compound & theory & density of states N(E) averaged over approximately EF ± 0.4 eV [states/eV per atom] \\
\hline
spinel ZnTi2O4 & GGA-PBEsol & 0.549 \\